DFT results

Within DFT-r2SCAN, Y2IrO5 [P-1] is found to have a unit cell volume of 210.9 Å³ and a number of atoms in the cell of 16.

orthorhombic CsCaThCl7 [Cmcm, orthorhombic] was studied in r2SCAN+rVV10, where its unit-cell volume (80 atoms) equals 2330 Å³.

Within DFT-PBE, In2AlGaS6 [R3] is found to have a unit cell volume (hexagonal axes) of 613.4 Å³, a number of atoms in the cell of 30 and a volume per atom of 20.45 Å³.

Within r2SCAN+rVV10, monoclinic RbCdInP2 [C2/m, monoclinic] is found to have a unit-cell volume of 577.2 Å³ and a number of formula units Z of 4.

hexagonal Sc6NiSbTe [P-6, hexagonal] was studied in DFT-PBE, where its unit cell volume equals 197.5 Å³ and its number of formula units Z equals 1.

Within PET-MAD-S 1.6 (machine-learned potential), orthorhombic Ag9Au [Pmmm, orthorhombic] is found to have a cell volume of 174.9 Å³ and a number of atoms in the cell of 10.

triclinic SbTeSe [P-1, triclinic] was studied in DFT-r2SCAN (remark: doubtful: the cell's symmetry or starting geometry may have kept it from a lower structure), where its unit cell volume equals 191.2 Å³, its number of atoms in the cell equals 6 and its volume per atom equals 31.86 Å³.

cubic LaYRuPd [F-43m, cubic] was studied in DFT-r2SCAN, where its conventional cell volume equals 350.7 Å³ and its number of atoms in the cell equals 16.

Within DFT-r2SCAN, Rb2NpTa3O12 [R-3m] is found to have a unit-cell volume (hexagonal axes) of 887.2 Å³ and a number of formula units Z of 3.

Within DFT-PBEsol, orthorhombic SiGe2N4 [Imma, orthorhombic] is found to have a unit cell volume of 266.5 Å³, a number of atoms in the cell of 28 and a volume per atom of 9.518 Å³.

Within RPBE, B2 cobalt monoaluminide [Pm-3m, cubic] is found to have a unit cell volume (Z = 1) of 23.70 Å³ and a volume per atom of 11.85 Å³.

monoclinic TiSn3Se8 [C2/m, monoclinic] was studied in r2SCAN+D3(BJ), where its cell volume V equals 606.6 Å³ and its number of atoms in the cell equals 24.

Within DFT-r2SCAN, monoclinic MgMnTe4 [P2_1/c, monoclinic] is found to have a cell volume V of 346.4 Å³ and a number of formula units Z of 2.

WIr2Zn [P4/mmm] was studied in DFT-r2SCAN, where its volume of the conventional unit cell (4 atoms) equals 57.12 Å³.

Within B3LYP, monoclinic Pb7BeTi8O24 [Pm, monoclinic] is found to have a volume of the unit cell of 575.6 Å³, a number of atoms in the cell of 40 and a volume per atom of 14.39 Å³.

Within PET-MAD-S 1.6 (machine-learned potential), orthorhombic Rb2Ag2TiSe4 [C222, orthorhombic] is found to have a volume of the conventional unit cell (18 atoms) of 522.8 Å³.